Calculated properties

## PbThTe [P4/nmm]
PBEsol results
ρel-ph (T = 300 K, lowest-resistivity direction): 8.17 μΩ-cm
ratio of the resistivity along the least conductive direction to that along the most conductive: 22.84
ρph(77 K) from Ziman's resistivity formula: 2.48 μΩ-cm
temperature coefficient of resistivity (TCR) due to electron-phonon scattering at 300 K: 0.34 % per K
electron momentum relaxation time at 300 K (Drude model): 22.0 fs
PBEsol plasma energy: 4.30 eV

## MgPd2Zn [P4/mmm]
PBEsol results
ρel-ph (T = 300 K, lowest-resistivity direction): 2.98 μΩ-cm
ratio of the resistivity along the least conductive direction to that along the most conductive: 1.60
ρph(77 K) from Ziman's resistivity formula: 0.71 μΩ-cm
temperature coefficient of resistivity (TCR) due to electron-phonon scattering at 300 K: 0.36 % per K
electron momentum relaxation time at 300 K (Drude model): 26.4 fs
PBEsol plasma energy: 6.82 eV

## MgNiH3 [Pm-3m]
PBEsol results
ρel-ph (T = 300 K, lowest-resistivity direction): 9.73 μΩ-cm
ratio of the resistivity along the least conductive direction to that along the most conductive: 1.00
ρ(300 K) for 8 nm × 8 nm wire: 14.9 μΩ-cm
ρph(300 K) × density: 38.2 μΩ cm g/cm³

## HfCuSiP [P4/nmm]
r2SCAN results
ρel-ph (T = 300 K, lowest-resistivity direction): 11.23 μΩ-cm
ratio of the resistivity along the least conductive direction to that along the most conductive: 3.49
electrical resistivity due to phonon scattering at 77 K, calculated with Ziman's formula and the r2SCAN functional: 1.41 μΩ-cm
temperature coefficient of the phonon-limited resistivity at 300 K in r2SCAN: 0.41 % per K
Drude relaxation time at 300 K (r2SCAN): 27.2 fs
plasma energy ħω_p (r2SCAN): 3.50 eV

## rock-salt titanium mononitride [Fm-3m]
PBEsol results
ρel-ph (T = 300 K, lowest-resistivity direction): 13.86 μΩ-cm
ratio of the resistivity along the least conductive direction to that along the most conductive: 1.00
ρph(77 K) from Ziman's resistivity formula: 0.85 μΩ-cm
temperature coefficient of resistivity (TCR) due to electron-phonon scattering at 300 K: 0.45 % per K
electron momentum relaxation time at 300 K (Drude model): 5.6 fs
PBEsol plasma energy: 7.92 eV
lab value: plasma energy = 7 eV

## RhHg2 [P4/mmm]
PBEsol results
ρel-ph (T = 300 K, lowest-resistivity direction): 4.36 μΩ-cm
ratio of the resistivity along the least conductive direction to that along the most conductive: 1.72
ρph(77 K) from Ziman's resistivity formula: 1.04 μΩ-cm
temperature coefficient of resistivity (TCR) due to electron-phonon scattering at 300 K: 0.35 % per K
electron momentum relaxation time at 300 K (Drude model): 33.6 fs
PBEsol plasma energy: 5.36 eV

## MgHf [P4/nmm]
PBEsol results
ρel-ph (T = 300 K, lowest-resistivity direction): 15.22 μΩ-cm
ratio of the resistivity along the least conductive direction to that along the most conductive: 2.09
ρph(77 K) from Ziman's resistivity formula: 3.22 μΩ-cm
temperature coefficient of resistivity (TCR) due to electron-phonon scattering at 300 K: 0.356 % per K
electron momentum relaxation time at 300 K (Drude model): 16.5 fs
PBEsol plasma energy: 4.01 eV

## LiPdH2 [P4/mmm]
r2SCAN results
ρel-ph (T = 300 K, lowest-resistivity direction): 5.09 μΩ-cm
ratio of the resistivity along the least conductive direction to that along the most conductive: 3.94
electrical resistivity due to phonon scattering at 77 K, calculated with Ziman's formula and the r2SCAN functional: 0.33 μΩ-cm
temperature coefficient of the phonon-limited resistivity at 300 K in r2SCAN: 0.532 % per K
Drude relaxation time at 300 K (r2SCAN): 17.9 fs
plasma energy ħω_p (r2SCAN): 6.36 eV

## Sc2RuIn [P4/mmm]
r2SCAN results
ρel-ph (T = 300 K, lowest-resistivity direction): 8.92 μΩ-cm

## CsCl-type MgRh
PBEsol results
ρel-ph (T = 300 K, lowest-resistivity direction): 5.09 μΩ-cm
ratio of the resistivity along the least conductive direction to that along the most conductive: 1.00
ρph(77 K) from Ziman's resistivity formula: 0.93 μΩ-cm
temperature coefficient of resistivity (TCR) due to electron-phonon scattering at 300 K: 0.35 % per K
electron momentum relaxation time at 300 K (Drude model): 19.6 fs
PBEsol plasma energy: 7.00 eV

## AcOsN2 [P4/mmm]
PBEsol results
ρel-ph (T = 300 K, lowest-resistivity direction): 6.69 μΩ-cm
ratio of the resistivity along the least conductive direction to that along the most conductive: 5.35
ρph(77 K) from Ziman's resistivity formula: 1.27 μΩ-cm
temperature coefficient of resistivity (TCR) due to electron-phonon scattering at 300 K: 0.413 % per K
electron momentum relaxation time at 300 K (Drude model): 14.3 fs
PBEsol plasma energy: 6.10 eV

## ScZr2N3 [I4/mmm]
PBEsol results
ρel-ph (T = 300 K, lowest-resistivity direction): 10.79 μΩ-cm
ratio of the resistivity along the least conductive direction to that along the most conductive: 1.38
ρ(300 K) for 8 nm × 8 nm wire: 20.6 μΩ-cm